r2SCAN+rVV10 predicts that GaI2K [Cm, monoclinic] has a mean Bader charge (K) of 0.82 e, a mean Bader charge (Ga) of 0.55 e and a mean Bader charge (I) of -0.68 e. r²SCAN gives Nb2Pt [P42/mnm] a mean Bader charge (Nb) of 0.80 e and a mean Bader charge (Pt) of -1.60 e. r2SCAN+rVV10 predicts that Cl12ReTe2 [P-1, triclinic] has a mean Bader charge (Re) of 1.84 e, a mean Bader charge (Te) of 1.87 e and a mean Bader charge (Cl) of -0.46 e. r²SCAN gives BaMgTl [P4/nmm, tetragonal] a mean Bader charge (Ba) of 1.13 e, a mean Bader charge (Mg) of 1.21 e and a mean Bader charge (Tl) of -2.34 e. r²SCAN predicts that Bi4Rh5Sr2 [Fmmm, orthorhombic] has a mean Bader charge (Sr) of 1.44 e, a mean Bader charge (Rh) of -0.64 e and a mean Bader charge (Bi) of 0.08 e. r²SCAN gives AlCuGaIr [Cmme, orthorhombic] a mean Bader charge (Ir) of -2.07 e, a mean Bader charge (Cu) of -0.44 e, a mean Bader charge (Ga) of 0.46 e and a mean Bader charge (Al) of 2.04 e. r²SCAN gives F6RhZn [R-3, rhombohedral] a mean Bader charge (Zn) of 1.58 e, a mean Bader charge (Rh) of 2.05 e and a mean Bader charge (F) of -0.61 e. r2SCAN+U predicts that SrLa3Cr4O12 [Cm] has a mean Bader charge (Sr) of 1.61 e, a mean Bader charge (La) of 2.15 e, a mean Bader charge (Cr) of 1.92 e and a mean Bader charge (O) of -1.31 e. r2SCAN+U predicts that Cu3O6Se [Cmcm, orthorhombic] has a mean Bader charge (Cu) of 1.23 e, a mean Bader charge (Se) of 2.96 e and a mean Bader charge (O) of -1.11 e. r2SCAN+U predicts that Nb3O12Sr4V [Im-3m, cubic] has a mean Bader charge (Sr) of 1.64 e, a mean Bader charge (Nb) of 2.66 e, a mean Bader charge (V) of 1.77 e and a mean Bader charge (O) of -1.36 e. r²SCAN gives BaCa3Sr4 [P4/mmm, tetragonal] a mean Bader charge (Ba) of 0.37 e, a mean Bader charge (Sr) of 0.72 e and a mean Bader charge (Ca) of -1.09 e. r²SCAN predicts that Y4Ni2In5 [P2/m] has a mean Bader charge (Y) of 1.54 e, a mean Bader charge (Ni) of -1.30 e and a mean Bader charge (In) of -0.72 e. r2SCAN+rVV10 predicts that Hf3NbS8 [R-3m, rhombohedral] has a mean Bader charge (Hf) of 2.21 e, a mean Bader charge (Nb) of 1.94 e and a mean Bader charge (S) of -1.07 e. r²SCAN predicts that Ti3TaMn8 [P3m1] has a mean Bader charge (Ti) of 1.22 e, a mean Bader charge (Ta) of 0.40 e and a mean Bader charge (Mn) of -0.51 e. r²SCAN gives Au2In3Mg8 [Cmmm, orthorhombic] a mean Bader charge (Mg) of 1.46 e, a mean Bader charge (Au) of -3.40 e and a mean Bader charge (In) of -1.62 e.